DFT results

[r2SCAN] TlNiIO6 [P312]: plasma frequency = 0.67 eV, rms Fermi velocity = 1.74 ×10⁵ m/s, resistivity times mean free path = 309 ×10⁻¹⁶ Ω m², lowest plasma frequency = 0.65 eV, highest plasma frequency = 0.69 eV, resistivity times mean free path along best axis = 303 ×10⁻¹⁶ Ω m²
[r2SCAN] MnNi4Zn3 [R-3m]: plasma frequency = 5.86 eV, rms Fermi velocity = 7.29 ×10⁵ m/s, resistivity times mean free path = 11.2 ×10⁻¹⁶ Ω m², lowest plasma frequency = 5.62 eV, highest plasma frequency = 5.97 eV, resistivity times mean free path along best axis = 10.7 ×10⁻¹⁶ Ω m²
[r2SCAN] Ti2ReB2 [P4/mbm]: plasma frequency = 3.93 eV, rms Fermi velocity = 5.66 ×10⁵ m/s, resistivity times mean free path = 18.5 ×10⁻¹⁶ Ω m², lowest plasma frequency = 3.06 eV, highest plasma frequency = 5.25 eV, resistivity times mean free path along best axis = 10.7 ×10⁻¹⁶ Ω m²
[r2SCAN] hexagonal DyCo3B2 [P6/mmm]: plasma frequency = 3.04 eV, rms Fermi velocity = 3.32 ×10⁵ m/s, resistivity times mean free path = 19.7 ×10⁻¹⁶ Ω m², lowest plasma frequency = 2.01 eV, highest plasma frequency = 4.42 eV, resistivity times mean free path along best axis = 9.59 ×10⁻¹⁶ Ω m²
[r2SCAN] tetragonal Ti3PdIn4 [P4/mmm]: plasma frequency = 3.02 eV, rms Fermi velocity = 3.52 ×10⁵ m/s, resistivity times mean free path = 20.2 ×10⁻¹⁶ Ω m², lowest plasma frequency = 2.70 eV, highest plasma frequency = 3.16 eV, resistivity times mean free path along best axis = 18.1 ×10⁻¹⁶ Ω m²
[r2SCAN] cubic Co2AuS4 [Fd-3m]: plasma frequency = 2.81 eV, rms Fermi velocity = 3.30 ×10⁵ m/s, resistivity times mean free path = 21.4 ×10⁻¹⁶ Ω m²
[r²SCAN+U] trigonal Cs3Ag2PuBr9 [P-3m1]: plasma frequency = 0.76 eV, rms Fermi velocity = 1.63 ×10⁵ m/s, resistivity times mean free path = 151 ×10⁻¹⁶ Ω m², lowest plasma frequency = 0.65 eV, highest plasma frequency = 0.81 eV, resistivity times mean free path along best axis = 137 ×10⁻¹⁶ Ω m²
[r2SCAN] orthorhombic Ag3InGa2 [Pmmn]: plasma frequency = 6.84 eV, rms Fermi velocity = 10.4 ×10⁵ m/s, resistivity times mean free path = 11.8 ×10⁻¹⁶ Ω m², lowest plasma frequency = 6.27 eV, highest plasma frequency = 7.31 eV, resistivity times mean free path along best axis = 10.5 ×10⁻¹⁶ Ω m²
[r2SCAN] orthorhombic Sc2RhZn [Pmma]: plasma frequency = 4.10 eV, rms Fermi velocity = 4.63 ×10⁵ m/s, resistivity times mean free path = 14.5 ×10⁻¹⁶ Ω m², lowest plasma frequency = 3.14 eV, highest plasma frequency = 5.05 eV, resistivity times mean free path along best axis = 10.5 ×10⁻¹⁶ Ω m²
[r2SCAN] orthorhombic La6In5Sn [Cmmm]: plasma frequency = 2.91 eV, rms Fermi velocity = 4.98 ×10⁵ m/s, resistivity times mean free path = 34.2 ×10⁻¹⁶ Ω m², lowest plasma frequency = 2.78 eV, highest plasma frequency = 3.09 eV, resistivity times mean free path along best axis = 30.5 ×10⁻¹⁶ Ω m²
[r2SCAN] rhombohedral Y4Mg3Al [R-3m]: plasma frequency = 2.79 eV, rms Fermi velocity = 3.04 ×10⁵ m/s, resistivity times mean free path = 20.2 ×10⁻¹⁶ Ω m², lowest plasma frequency = 2.52 eV, highest plasma frequency = 2.91 eV, resistivity times mean free path along best axis = 18.5 ×10⁻¹⁶ Ω m²
[r2SCAN] Ca5InAl2 [I4/mcm]: plasma frequency = 2.30 eV, rms Fermi velocity = 3.40 ×10⁵ m/s, resistivity times mean free path = 34.5 ×10⁻¹⁶ Ω m², lowest plasma frequency = 2.03 eV, highest plasma frequency = 2.75 eV, resistivity times mean free path along best axis = 26.1 ×10⁻¹⁶ Ω m²
[r2SCAN] rhombohedral V3Mn [R-3m]: plasma frequency = 3.71 eV, rms Fermi velocity = 2.88 ×10⁵ m/s, resistivity times mean free path = 12.1 ×10⁻¹⁶ Ω m², lowest plasma frequency = 3.71 eV, highest plasma frequency = 3.72 eV, resistivity times mean free path along best axis = 11.5 ×10⁻¹⁶ Ω m²
[r2SCAN] Sc4AuZnC2 [P-6m2]: plasma frequency = 3.12 eV, rms Fermi velocity = 4.22 ×10⁵ m/s, resistivity times mean free path = 23.7 ×10⁻¹⁶ Ω m², lowest plasma frequency = 1.59 eV, highest plasma frequency = 3.65 eV, resistivity times mean free path along best axis = 18.0 ×10⁻¹⁶ Ω m²
[r²SCAN+rVV10] monoclinic BaAu2SnBi [P21/m]: plasma frequency = 3.83 eV, rms Fermi velocity = 6.51 ×10⁵ m/s, resistivity times mean free path = 23.1 ×10⁻¹⁶ Ω m², lowest plasma frequency = 3.03 eV, highest plasma frequency = 4.25 eV, resistivity times mean free path along best axis = 19.2 ×10⁻¹⁶ Ω m²
[r2SCAN] orthorhombic Cr2FeIr6 [Fmmm]: plasma frequency = 3.99 eV, rms Fermi velocity = 3.45 ×10⁵ m/s, resistivity times mean free path = 12.0 ×10⁻¹⁶ Ω m², lowest plasma frequency = 3.16 eV, highest plasma frequency = 4.86 eV, resistivity times mean free path along best axis = 8.62 ×10⁻¹⁶ Ω m²
[r2SCAN] tetragonal MgZr2Pt2 [P4/mbm]: plasma frequency = 3.79 eV, rms Fermi velocity = 4.24 ×10⁵ m/s, resistivity times mean free path = 15.3 ×10⁻¹⁶ Ω m², lowest plasma frequency = 3.17 eV, highest plasma frequency = 4.79 eV, resistivity times mean free path along best axis = 10.1 ×10⁻¹⁶ Ω m²
[r2SCAN] orthorhombic Ti5Si [Cmmm]: plasma frequency = 2.32 eV, rms Fermi velocity = 2.19 ×10⁵ m/s, resistivity times mean free path = 21.7 ×10⁻¹⁶ Ω m², lowest plasma frequency = 1.69 eV, highest plasma frequency = 2.70 eV, resistivity times mean free path along best axis = 17.1 ×10⁻¹⁶ Ω m²
[r2SCAN] tetragonal BaEuAg2Se2F2 [P4mm]: plasma frequency = 0.59 eV, rms Fermi velocity = 1.53 ×10⁵ m/s, resistivity times mean free path = 449 ×10⁻¹⁶ Ω m², lowest plasma frequency = 0.52 eV, highest plasma frequency = 0.63 eV, resistivity times mean free path along best axis = 388 ×10⁻¹⁶ Ω m²
[r2SCAN] hexagonal Ni2AlSi [P63/mmc]: plasma frequency = 5.81 eV, rms Fermi velocity = 7.69 ×10⁵ m/s, resistivity times mean free path = 11.4 ×10⁻¹⁶ Ω m², lowest plasma frequency = 4.56 eV, highest plasma frequency = 6.34 eV, resistivity times mean free path along best axis = 9.91 ×10⁻¹⁶ Ω m²
[r2SCAN] rhombohedral Rb2Zn3ScF12 [R-3m]: plasma frequency = 1.34 eV, rms Fermi velocity = 2.33 ×10⁵ m/s, resistivity times mean free path = 64.8 ×10⁻¹⁶ Ω m², lowest plasma frequency = 0.09 eV, highest plasma frequency = 1.64 eV, resistivity times mean free path along best axis = 43.3 ×10⁻¹⁶ Ω m²
[r2SCAN] Au2InAl3 [P-4m2]: plasma frequency = 7.35 eV, rms Fermi velocity = 11.9 ×10⁵ m/s, resistivity times mean free path = 11.4 ×10⁻¹⁶ Ω m², lowest plasma frequency = 7.00 eV, highest plasma frequency = 7.52 eV, resistivity times mean free path along best axis = 10.9 ×10⁻¹⁶ Ω m²
[r2SCAN] tetragonal Cu7Ag [I4/mmm]: plasma frequency = 8.79 eV, rms Fermi velocity = 11.3 ×10⁵ m/s, resistivity times mean free path = 7.33 ×10⁻¹⁶ Ω m², lowest plasma frequency = 8.76 eV, highest plasma frequency = 8.80 eV, resistivity times mean free path along best axis = 7.28 ×10⁻¹⁶ Ω m²
[r2SCAN] CaMn4S8 [R-3m]: plasma frequency = 1.33 eV, rms Fermi velocity = 2.11 ×10⁵ m/s, resistivity times mean free path = 65.0 ×10⁻¹⁶ Ω m², lowest plasma frequency = 1.24 eV, highest plasma frequency = 1.37 eV, resistivity times mean free path along best axis = 60.0 ×10⁻¹⁶ Ω m²
[r2SCAN] tetragonal MoNi6Au [P4/mmm]: plasma frequency = 2.96 eV, rms Fermi velocity = 3.04 ×10⁵ m/s, resistivity times mean free path = 18.8 ×10⁻¹⁶ Ω m², lowest plasma frequency = 1.76 eV, highest plasma frequency = 3.40 eV, resistivity times mean free path along best axis = 14.3 ×10⁻¹⁶ Ω m²
[r2SCAN] orthorhombic Zr2Rh3Pt3 [Pmmm]: plasma frequency = 4.92 eV, rms Fermi velocity = 4.43 ×10⁵ m/s, resistivity times mean free path = 10.0 ×10⁻¹⁶ Ω m², lowest plasma frequency = 4.47 eV, highest plasma frequency = 5.21 eV, resistivity times mean free path along best axis = 8.80 ×10⁻¹⁶ Ω m²
[r2SCAN] Heusler NdAg2In: plasma frequency = 4.49 eV, rms Fermi velocity = 7.16 ×10⁵ m/s, resistivity times mean free path = 18.1 ×10⁻¹⁶ Ω m²
[r2SCAN] Sr2Pt4Zn3Ga [P-4m2]: plasma frequency = 4.22 eV, rms Fermi velocity = 5.78 ×10⁵ m/s, resistivity times mean free path = 17.9 ×10⁻¹⁶ Ω m², lowest plasma frequency = 3.20 eV, highest plasma frequency = 4.65 eV, resistivity times mean free path along best axis = 15.0 ×10⁻¹⁶ Ω m²
[r2SCAN] orthorhombic MgZrZn6 [Amm2]: plasma frequency = 4.63 eV, rms Fermi velocity = 6.37 ×10⁵ m/s, resistivity times mean free path = 15.6 ×10⁻¹⁶ Ω m², lowest plasma frequency = 4.31 eV, highest plasma frequency = 5.20 eV, resistivity times mean free path along best axis = 12.0 ×10⁻¹⁶ Ω m²
[r2SCAN] hexagonal ScNbSnC [P63mc]: plasma frequency = 4.18 eV, rms Fermi velocity = 5.30 ×10⁵ m/s, resistivity times mean free path = 15.6 ×10⁻¹⁶ Ω m², lowest plasma frequency = 3.22 eV, highest plasma frequency = 4.59 eV, resistivity times mean free path along best axis = 13.0 ×10⁻¹⁶ Ω m²
[r2SCAN] orthorhombic Sr5Rh14B10 [Fmmm]: plasma frequency = 2.44 eV, rms Fermi velocity = 4.24 ×10⁵ m/s, resistivity times mean free path = 37.8 ×10⁻¹⁶ Ω m², lowest plasma frequency = 2.15 eV, highest plasma frequency = 2.80 eV, resistivity times mean free path along best axis = 30.0 ×10⁻¹⁶ Ω m²
[r2SCAN] rhombohedral Ti6Co7 [R-3m]: plasma frequency = 2.28 eV, rms Fermi velocity = 1.86 ×10⁵ m/s, resistivity times mean free path = 19.5 ×10⁻¹⁶ Ω m², lowest plasma frequency = 1.67 eV, highest plasma frequency = 2.53 eV, resistivity times mean free path along best axis = 16.0 ×10⁻¹⁶ Ω m²